DFT results

Q: What does HSEsol give for chalcopyrite AgInS2 [I-42d]?
A: The magnetic moment is 0.00 μB per formula unit.

Q: What does r2SCAN meta-GGA give for Cu2SiO3 [P212121]?
A: The total magnetic moment is 0.00 μB per formula unit.

Task: estimate the GGA-PBEsol result for BaPt2Al2 [P4/nmm].
Answer: net magnetic moment 0.00 μB/formula unit

Q: What does r2SCAN meta-GGA give for SrCaCu2Ge2 (strontium calcium copper germanide) [P-3m1, #164]?
A: The total magnetic moment per formula unit is 0.45 μB.

Q: What does r2SCAN meta-GGA give for SrCrO4 [P21/c]?
A: The total magnetic moment is 0.00 μB/formula unit.

Task: estimate the r2SCAN meta-GGA result for the Y-Ga-Pb compound Y5Ga2Pb13 [P2/m, #10].
Answer: total spin moment 0.00 μB per formula unit

Task: estimate the DFT-LDA result for Heusler FeCo2Ge.
Answer: magnetic moment 4.87 μB per formula unit

Task: estimate the r2SCAN meta-GGA result for Hf2Al2PbC3 (hafnium aluminum lead carbide) [R-3m, #166].
Answer: total magnetic moment 0.00 μB per formula unit

Task: estimate the r2SCAN+rVV10 result for the Mn-Pt-Ni compound MnPt4Ni4 [I4/mmm, #139].
Answer: magnetic moment per formula unit 7.85 μB

Q: What does r2SCAN meta-GGA give for the Sc-Mn-Fe compound Sc2Mn3Fe [Cmcm, #63] (remark: the magnetic order is undecided)?
A: The net magnetic moment is 3.45 μB/formula unit.

Q: What does r2SCAN+U give for CaCrO(AsO4) [C2/c, #15]?
A: The magnetic moment is 0.00 μB per formula unit.

Q: What does r2SCAN meta-GGA give for the Sm-Hg compound SmHg2 [P6/mmm, #191] (remark: 4f moments left out; the magnetic order is undecided)?
A: The total magnetic moment per formula unit is 0.21 μB.